Computed values

Crystal; Space group; Method; Result
KTaO3; Fd-3m; LAK; unit-cell volume (80 atoms) 1205 Å³
YMn6AlGe5; P-6m2; r²SCAN; "volume of the unit cell 197.5 Å³; number of formula units Z 1"
ordered GaP₀.₂₅As₀.₂₅Sb₀.₅; I4̄; r²SCAN; cell volume (16 atoms) 397.9 Å³
H₃B₇O₉; R3; GGA-PBE; "unit cell volume (hexagonal axes) 1537 Å³; number of formula units Z 3"
beta-CoAl; -; BLYP; "unit cell volume (2 atoms) 24.24 Å³; volume per atom 12.12 Å³"
LiFe(HPO₃)₂; I4̄2d; r2SCAN+U; volume of the conventional unit cell (96 atoms) 1123 Å³
ordered Sn₀.₄Ge₀.₂Si₀.₄; R3̄m; HISS; "cell volume V (hexagonal axes) 771.3 Å³; number of atoms in the cell 30"
GaAl2BSb4; Imm2; PET-OMat-S (machine-learned potential); volume of the unit cell (16 atoms) 429.6 Å³